Calculated properties

[PBEsol] CaTi2O4 (Cmcm), P substituting for Ti, 12.5% P: density of states within about 0.4 eV of the Fermi level = 0.354 states/eV per atom
[r2SCAN] yttrium orthoborate (YBO3) (P-1, triclinic): highest phonon frequency = 1483 cm-1, highest longitudinal phonon frequency at gamma = 1483 cm-1, mean phonon frequency = 512 cm-1, Debye temperature of the mean phonon frequency = 982 K, widest phonon gap = 208 cm-1, zero point energy = 95.2 meV/atom
[r2SCAN+U] BiFePtO6 (P-31c): computed band gap with spin-orbit coupling = 0.00 eV
[r2SCAN+rVV10 with HSE06 band edges] AlBa2SbSe5 (Cmc2_1, orthorhombic), Al vacancy defect (Vac_Al), Δμ at the growth limit of lowest defect ΔHf (remark: further charges may be stable): formation energy with Fermi level in mid gap = 0.31 eV
[r2SCAN+rVV10] BHSe (C2/m): formation energy = -0.1 eV per atom
[r2SCAN] ZnMg (Cmcm, orthorhombic): resistivity times mean free path along worst axis = 14.6 ×10⁻¹⁶ Ω m²
[r2SCAN] AlCaLiSi2 (I-4m2, tetragonal): plasma frequency = 2.97 eV, rms Fermi velocity = 5.04 ×10⁵ m/s, resistivity times mean free path = 30.6 ×10⁻¹⁶ Ω m², lowest plasma frequency = 2.94 eV, highest plasma frequency = 3.04 eV, resistivity times mean free path along best axis = 30.0 ×10⁻¹⁶ Ω m²
[r2SCAN] Hf3Pd12Au (P4/mmm): nearest neighbours (Hf–Pd) = 2.73 Å, nearest neighbours (Pd–Pd) = 2.80 Å, nearest neighbours (Pd–Au) = 2.81 Å
[r2SCAN] ZrHf2N2 (R-3m, rhombohedral): states at the Fermi level per eV per atom of its element (Hf 5d) = 0.41, states at the Fermi level per eV per atom of its element (Zr 4d) = 0.27, states at the Fermi level per eV per atom of its element (N 2p) = 0.080
[MACE-MPA-0 (machine-learned potential)] PdCoNb4Ti6 (I4/mmm, tetragonal), biaxial ε∥ = +0.5%, (110) plane: energy relative to the unstrained cell = 0.169 meV/atom, mean in-plane stress, positive in tension = 0.321 GPa
[r2SCAN] In7Y (Fm-3m, cubic): states at the Fermi level per eV per atom of its element (Y 4d) = 0.62, states at the Fermi level per eV per atom of its element (In 5s) = 0.12, states at the Fermi level per eV per atom of its element (In 5p) = 0.29
[r2SCAN] Am2Mn3Sb4S12 (C2/m, monoclinic): mean Bader basin volume (Mn) = 11.3 Å³, mean Bader basin volume (Am) = 20.4 Å³, mean Bader basin volume (Sb) = 21.9 Å³, mean Bader basin volume (S) = 25.0 Å³
[r2SCAN] Am4CmN5 (I4/m): net moment = 31 μB per formula unit, magnetisation = 2.30 T, spin polarisation at Fermi level = 100 %
[r2SCAN] chalcopyrite zinc silicon diphosphide (I-42d, tetragonal): bulk over shear modulus = 1.56, longitudinal sound speed = 7.13 km/s, transverse sound speed = 4.19 km/s, mean sound speed = 4.65 km/s, Debye temperature = 519 K, minimum lattice thermal conductivity = 1.2 W/(m K) [measured: Debye temperature 445 K (chalcopyrite, calorimetric, 0 K value, low-temperature specific heat)]
[Boltzmann equation in r2SCAN] Ag2HgSnTeSe3 (Cm): mean width of the phonons, as a share of their frequency, in r2SCAN at 300 K = 9.4 %
[MACE-MPA-0 (machine-learned potential)] metallic silver (Ag), ε_biax = +1.5% in the (111) plane, all other strains zero: energy relative to the unstrained cell = 4.496 meV/atom, mean in-plane stress, positive in tension = 2.528 GPa
[r2SCAN+rVV10] Ag(111) on CaO(001) (rock salt structure): spacing = 2.83 Å
[r2SCAN] MgPdPt3 (P21/m): resistivity times mean free path along worst axis = 19.9 ×10⁻¹⁶ Ω m²
[r2SCAN+rVV10] Ni(111) on top of TiO2(001) (anatase structure) (remark: this method failed a lab check: a work of adhesion's change between two substrates): work of separation = 1.53 J/m², work of adhesion (at most twice the metal's surface energy) = 1.53 J/m², contact angle = 112 degrees [measured: Ni on TiO2: work of adhesion 1.76 J/m² (liquid metal, sessile drop)]
[r2SCAN+SOC] antiperovskite Mn3PtN (Pm-3m): orbital moments (spins along c, Pt) = 0.042 μB, orbital moments (spins along c, N) = -0.003 μB, orbital moments (spins along a, Pt) = 0.019 μB, orbital moments (spins along a, N) = -0.001 μB
[PBEsol+D3(BJ)] Al2Au2S3Te (C2, monoclinic) (remark: doubtful: it includes the strain energy of another functional's geometry): formation energy = -0.5 eV per atom
[r2SCAN] Ru7Ta (P-6m2, hexagonal): interband ε2 (3 eV) = 26, interband ε2 (5 eV) = 13
[r2SCAN+U+rVV10] Fe(OH)Cl (P21/c): Neel temperature = 13 K, mean field temperature = 19 K, Curie Weiss temperature = -8.3 K, magnon bandwidth = 3.6 meV, fastest magnon speed = 0.81 km/s, slowest magnon speed = 0.45 km/s
[r2SCAN] MoSb2 (C2/m, monoclinic): density = 8.75 g/cm³, energy above competing phases = 6 meV/atom, cohesive energy = 3.57 eV/atom, states at Fermi level = 0.32 per eV per atom